{"formula": "GaAlO₃", "sg": "R32, No. 155", "case": "Mg(Ga)", "xc": "r²SCAN with HSE06 band edges", "remark": "further charges may be stable", "E_ZPL (electron capture, initial charge 0) [eV]": 4.69, "E_rel (e⁻ capture at q = 0) [eV]": 1.40, "⟨ħω⟩ (e⁻ capture, initial q = 0) [meV]": 68, "lower bound on the Huang–Rhys factor S for electron capture in charge state 0": 20.6, "configuration-coordinate crossing-point barrier for electron capture by the 0 charge state [eV]": 1.95, "vertical emission energy for radiative electron capture by the 0 state [eV]": 3.30}